First-principles data

crystal	space group	theory	remark	result
monolayer MoS2 on Fe(110)	-	r²SCAN+rVV10	-	unrelaxed work of separation W_sep 1.623 J/m2; interlayer spacing at the contact 2.126 Å; contact work function 4.972 eV; vacuum-level shift ΔE_vac upon sheet adsorption -0.059 eV
YCuPb	P6₃mc	HSE06 + spin-orbit coupling	-	intrinsic conductivity per unit relaxation time (σ/τ) at T = 300 K 76 ×10¹⁸ per Ω m s; intrinsic conductivity per unit relaxation time (σ/τ) at T = 600 K 76 ×10¹⁸ per Ω m s; intrinsic conductivity per unit relaxation time (σ/τ) at T = 900 K 77 ×10¹⁸ per Ω m s
wurtsalt ZnZrN₂	-	DFT-r2SCAN	-	root-mean-square displacement of Zn along one axis at 0 K 0.044 Å; root-mean-square displacement of Zr along one axis at 0 K 0.034 Å; root-mean-square displacement of N along one axis at 0 K 0.052 Å
In₄SiS₄	Cc	HSE06 + spin-orbit coupling	-	thermoelectric power of the undoped crystal at 600 K with density-of-states scattering 360 μV K⁻¹; thermoelectric power of the undoped crystal at 900 K with density-of-states scattering 241 μV K⁻¹
V₅W(PO₄)₆	P1	r²SCAN+U	-	tungsten electric field gradient (V_zz) -34.8 ×10²¹ V/m²; EFG asymmetry parameter η at the W site 0.02
Ti₂CuGa	P4/mmm	DFT-r2SCAN	-	mean Bader charge on titanium atoms 1.08 e; mean Bader charge on copper atoms -1.15 e; mean Bader charge on gallium atoms -1.01 e
Ca₂Rh₄Ga₃Ge	P4̄m2	DFT-r2SCAN	metallic, and in good metals electrons carry most of the heat	B/G ratio 3.81; compressional wave velocity 4.71 km s⁻¹; transverse elastic wave velocity v_t 2.08 km s⁻¹; v_m 2.34 km s⁻¹; θ_D 266 K; theoretical minimum κ_L 0.72 W m-1 K-1
LaAl₇	Fm3̄m	DFT-r2SCAN	-	lanthanum electric field gradient (V_zz) 0.00 ×10²¹ V/m²